According to SevenNet-0 (machine-learned potential), Mn2AlB2 MAB phase (No. 65) has a volume of the conventional unit cell (Z = 2) of 91.03 Å³ and a volume per atom of 9.103 Å³. According to PBEsol, GaBAsSb (Pmm2) has a volume of the conventional unit cell (Z = 1) of 80.89 Å³.